Simulation summary

DFT-PBEsol predicts that Ag1 Au1 Sn4 (space group No. 123) has a DOS near EF (about ±0.4 eV) of 0.466 states/eV per atom and a maximum zone-centre vibrational frequency of the computational cell of 141.5 cm-1. r2SCAN+rVV10 gives Sn at the Ga position in B1 Ga1 Sb2 (space group No. 160) (25% Sn) a DOS near EF (about ±0.4 eV) of 0.249 states/eV per atom. DFT-PBEsol gives Au4Sn2BiSb (space group P2) a DOS near EF (about ±0.4 eV) of 0.464 states/eV per atom and a total energy with respect to the I4/mmm-ordered phase of 0.751 meV atom⁻¹. DFT (LDA) predicts that a neutral missing Si atom in Mn1 Si2 Zr6 (space group No. 157) (27-atom cell) has a DOS near EF (about ±0.4 eV) of 1.108 states/eV per atom. N12 predicts that As1 Co1 Mg1 (space group No. 62) has a DOS near EF (about ±0.4 eV) of 0.611 states/eV per atom. DFT-r2SCAN predicts that Co6 Li1 P4 (space group No. 187) has a DOS near EF (about ±0.4 eV) of 0.520 states/eV per atom. DFT-r2SCAN gives Ru1 Ta1 (space group No. 65) a DOS near EF (about ±0.4 eV) of 0.767 states/eV per atom. DFT-r2SCAN gives TiNb11 (space group P2/m) a DOS near EF (about ±0.4 eV) of 1.399 states/eV per atom. HSE12 predicts that a neutral missing Nb atom in Nb2 Sb1 Ti1 (space group No. 131) (32-atom cell) has a DOS near EF (about ±0.4 eV) of 0.654 states/eV per atom. DFT (LDA) predicts that Mg2 Pb1 Zr1 (space group No. 123) has a DOS near EF (about ±0.4 eV) of 0.506 states/eV per atom. DFT-PBEsol gives Au4 Cu2 Ni1 (space group No. 139) a DOS near EF (about ±0.4 eV) of 0.464 states/eV per atom, a GH of 51.04 GPa, a VRH Young's modulus of 138.4 GPa, a C11 of 242.0 GPa, a C12 of 121.0 GPa and a C13 of 141.2 GPa. DFT-r2SCAN predicts that Cd at the Mg position in Mg2 Pd3 Sn3 (space group No. 193) (1 in 8) has a DOS near EF (about ±0.4 eV) of 0.315 states/eV per atom. DFT-HSE06 gives C6 Ge2 Si5 Sn3 (space group No. 156) (+1.6% biaxial strain in the (0001) plane, other dimensions held) a DOS near EF (about ±0.4 eV) of 0.080 states/eV per atom. mBEEF gives Ir1 Mg1 P1 (space group No. 14) a DOS near EF (about ±0.4 eV) of 0.197 states/eV per atom. DFT-PBEsol gives tantalum dioxide (space group No. 14) a DOS near EF (about ±0.4 eV) of 0.146 states/eV per atom and a ΔE relative to the rutile structure of -25.52 meV atom⁻¹. DFT-PBEsol gives La1 Mn12 (space group No. 139) (remark: doubtful) a DOS near EF (about ±0.4 eV) of 1.374 states/eV per atom, a spin polarisation in the vicinity of the Fermi level of -3.85 % and a max. atomic spin moment ms of 1.259 μB.